Simulation summary

When Al1 Ir2 Mn1 (space group P4/mmm, tetragonal) is calculated with PET-OMat-S (machine-learned potential), the unit cell volume (4 atoms) is 55.82 Å³.
When Cd1 In6 O12 Sr3 Te1 (space group R3m, rhombohedral) is calculated with r²SCAN, the unit cell volume (hexagonal axes, 69 atoms) is 1537 Å³.
When sulfur (space group P3$_2$21, trigonal) is calculated with PBEsol+D3, the unit cell volume is 194.3 Å³ and the number of atoms in the cell is 9.
We ran SevenNet-0 (machine-learned potential) on PbSnHgSe3 (space group Imm2) and found that its unit cell volume (Z = 2) is 328.9 Å³ and its volume per atom is 27.41 Å³.
When Pd1 Pt3 Si4 (space group Pm, monoclinic) is calculated with r²SCAN, the unit cell volume (Z = 1) is 120.0 Å³.
We ran r²SCAN on Ba5 La1 O18 Ta4 Zn2 (space group P3, trigonal) and found that its unit cell volume is 408.0 Å³ and its number of atoms in the cell is 30.
When Ge6SSe4Te (space group Cm) is calculated with PBEsol, the unit-cell volume (24 atoms) is 531.3 Å³ and the volume per atom is 22.14 Å³.
We ran HSE06 on CdSiP2 (space group I-42d) and found that its unit cell volume is 339.3 Å³, its number of atoms in the cell is 16 and its volume per atom is 21.21 Å³.
When CuAuO2 (space group C2/m) is calculated with r²SCAN, the cell volume (Z = 2) is 101.5 Å³.
When RbBiF6 (space group R-3) is calculated with SevenNet-l3i5 (machine-learned potential), the unit cell volume (hexagonal axes) is 450.2 Å³ and the number of formula units Z is 3.
We ran r2SCAN+rVV10 on F5 Nb2 O7 V2 (space group P1, triclinic) and found that its cell volume V is 271.8 Å³ and its number of atoms in the cell is 16.
We ran r²SCAN on C3 O4 Ti6 (space group R$\bar{3}$m, rhombohedral) and found that its unit cell volume (hexagonal axes) is 410.7 Å³ and its number of atoms in the cell is 39.
When Sc2ZrO5 (space group P-1) is calculated with LDA, the cell volume V is 361.0 Å³, the number of atoms in the cell is 32 and the volume per atom is 11.28 Å³.
We ran PBE on Ta3O7F (space group Cmmm) and found that its cell volume (Z = 2) is 272.3 Å³.
We ran r²SCAN on Ge3 Si1 Sn2 (space group Imm2, orthorhombic) and found that its volume of the conventional unit cell (Z = 2) is 314.2 Å³.
We ran PET-OMat-S (machine-learned potential) on Cs1 Rb1 Se1 (space group P4/nmm, tetragonal) and found that its unit cell volume is 273.1 Å³, its number of formula units Z is 2 and its volume per atom is 45.52 Å³.
We ran r²SCAN on In3 P2 (space group R$\bar{3}$m, rhombohedral) and found that its unit cell volume (hexagonal axes, Z = 3) is 336.3 Å³.
When Hg2 I6 Li1 Na1 (space group Cm, monoclinic) is calculated with PET-OMat-S (machine-learned potential), the unit cell volume is 807.1 Å³ and the number of formula units Z is 2.
We ran r²SCAN on Cu1 Ge1 Li1 Rh1 (space group Pnma, orthorhombic) and found that its unit cell volume is 201.4 Å³ and its number of atoms in the cell is 16.
We ran PBEsol on Hf1 Rb4 S4 (space group I$\bar{4}$2m, tetragonal) and found that its unit cell volume (18 atoms) is 791.0 Å³.
When Pt2 Th1 (space group I4/mmm, tetragonal) is calculated with r²SCAN, the volume of the conventional unit cell is 252.6 Å³ and the number of formula units Z is 4.
We ran r²SCAN on F6 Sn1 Sr1 Zn1 (space group P312, trigonal) and found that its unit cell volume is 145.3 Å³ and its number of formula units Z is 1.
We ran PET-OMat-S (machine-learned potential) on Mg5 S3 Se2 (space group I$\bar{4}$m2, tetragonal) and found that its unit cell volume (20 atoms) is 491.7 Å³ and its volume per atom is 24.59 Å³.
We ran r²SCAN on Ga1 Rh3 (space group I4/mmm, tetragonal) and found that its conventional cell volume is 110.3 Å³ and its number of atoms in the cell is 8.